Calculated properties

crystal & space group & functional & Vzz at the Ag nucleus [×10²¹ V/m²] & silver electric field gradient (EFG) asymmetry parameter & Vzz at the Sr nucleus [×10²¹ V/m²] & Vzz at the Rh nucleus [×10²¹ V/m²] & rhodium electric field gradient (EFG) asymmetry parameter & Vzz at the O nucleus [×10²¹ V/m²] \\
\hline
SrAg3Rh4O12 & Im-3 & r2SCAN & 3.94 & 0.52 & 0.00 & -2.07 & 0.00 & -14.5 \\